Calculated properties

* praseodymium rhodium silicide (PrRh2Si2) (space group I4/mmm): r²SCAN states at the Fermi level per eV per atom of its element (Pr 5d) 0.83, states at the Fermi level per eV per atom of its element (Rh 4d) 0.47, states at the Fermi level per eV per atom of its element (Si 3p) 0.29
* strontium ruthenium iridium boride (SrRuIrB2) (space group I-4m2): r²SCAN states at the Fermi level per eV per atom of its element (Sr 4d) 0.28, states at the Fermi level per eV per atom of its element (Ru 4d) 0.46, states at the Fermi level per eV per atom of its element (Ir 5d) 0.28, states at the Fermi level per eV per atom of its element (B 2p) 0.18
* intermetallic Hf3Fe8In (space group R3m): r²SCAN resistivity times mean free path along worst axis 21.1 ×10⁻¹⁶ Ω m², spin polarisation of current 47 %
* strontium copper manganese selenide (SrCuMnSe3) (space group P21/m): r²SCAN mean Bader charge (Sr) 1.51 e, mean Bader charge (Cu) 0.34 e, mean Bader charge (Mn) 1.22 e, mean Bader charge (Se) -1.02 e
* intermetallic ScIr2Ga4 (space group R-3m): HSE12s density of states within about 0.2 eV of the Fermi level 0.355 states/eV per atom
* CsCdIn2Cl5 (space group I4/mcm): r²SCAN+rVV10 energy above hull 53 meV/atom, cohesive energy 2.99 eV/atom, density 4.08 g/cm³
* TaNbCN (space group P-1): PBEsol+DMFT largest lasting moment of a d shell in the paramagnet 0.034 μB, largest instantaneous moment of a d shell 1.633 μB, mass enhancement of the quasiparticles 1.040
* intermetallic BaYGa (space group Cmcm): r²SCAN+rVV10 energy above hull 108 meV/atom, cohesive energy 3.61 eV/atom, density 4.52 g/cm³
* thallium neodymium samarium selenide (Tl2NdSmSe4) (space group P2/m): HSE (remark: 4f levels left out) calculated least direct gap 1.75 eV, calculated band gap with spin-orbit coupling 1.58 eV, calculated least direct gap with spin-orbit coupling 1.71 eV
* Sr3GeO (space group Imma): HSE calculated band gap 0.59 eV
* barium hafnium oxide (Ba2HfO4) (space group I4/mmm): r²SCAN density 7.34 g/cm³, energy above competing phases -10 meV/atom, cohesive energy 6.54 eV/atom
* intermetallic La2Pd2Cu3 (space group C2/m): r²SCAN electrons per atom (filled shells, Cu 3d) 9.7, band centre from the Fermi level (filled shells, Cu 3d) -3.04 eV
* CaCu5-type LaNi5 (space group P6/mmm): r²SCAN mean Bader basin volume (La) 19.2 Å³, mean Bader basin volume (Ni) 12.9 Å³
* intermetallic VNiIr2 (space group P4/mmm): r²SCAN reflectance (450 nm) 68 %, reflectance (550 nm) 71 %, reflectance (633 nm) 69 %, reflectance (650 nm) 69 %
* C9H10EuNO12 (space group P-1): r²SCAN+rVV10 mean Bader charge (N) -1.34 e, mean Bader charge (H) 0.59 e, mean Bader charge (Eu) 2.23 e, mean Bader charge (C) 0.92 e, mean Bader charge (O) -1.26 e
* strontium cobalt rhenium oxide (Sr4CoRe2O12) (space group R-3m): r²SCAN+U field gradient Vzz (Co) 10.6 ×10²¹ V/m², field gradient's asymmetry (Co) 0.03, quadrupole coupling size (Co) 107 MHz, highest NQR line (Co) 23.0 MHz, field gradient Vzz (Re) 3.86 ×10²¹ V/m², field gradient's asymmetry (Re) 0.01